First-principles data

Ta3N2 (tantalum nitride) in P6_3/mmc by r2SCAN => volume of the unit cell (10 atoms) 122.3 Å³